Calculated properties

[r2SCAN] SrPt2GeSb [P2_1/m]: 450 nm reflectance = 42 %, 550 nm reflectance = 55 %, 633 nm reflectance = 60 %, 650 nm reflectance = 61 %